DFT results

With r2SCAN+U shifted to the HSE06 gap, we obtain for rhombohedral HgCo(CO3)2 (R-3) a refractive index for 589 nm light polarised normal to the c axis of 2.00 and an index of refraction along c at a wavelength of 589 nm of 1.76.
Calculations on tetragonal TaVSi4 (P4/nmm) (2 + 2 superlattice) with PBEsol yield an electronic density of states near the Fermi level (within about 0.4 eV) of 0.366 states/eV per atom.
With r2SCAN, we obtain for Ta2Pt9In (P4/mmm) a N(EF) including spin-orbit coupling of 0.51 per eV per atom.
Calculations on orthorhombic TaIr2 (Cmmm) with r2SCAN yield an electronic density of states near the Fermi level (within about 0.2 eV) of 0.434 states/eV per atom.
With r2SCAN+rVV10, we obtain for monoclinic CsSbS6 (P21/c) a cesium 5p occupation number per atom of 6.0, a barycentre of the filled part of the Cs 5p band referenced to the valence band edge Ev of -7.90 eV, an antimony 5s occupation number per atom of 1.8, a barycentre of the filled part of the Sb 5s band referenced to the valence band edge Ev of -8.10 eV, an antimony 5p occupation number per atom of 2.5 and a sulfur 3p occupation number per atom of 4.3.
Calculations on tetragonal TiZr2Zn3 (P4/mmm) with HSE06 yield a calculated band gap Eg of 0.0 eV.
With r2SCAN, we obtain for a random solid solution of ScxMg1−xNi2Sn (x = 0.25) (Fm-3m) a volume of 14 Å³/atom.
Calculations on monoclinic PdTaF6 (C2/m) with r2SCAN+rVV10 yield a stiffness coefficient c46 of -13.0 GPa.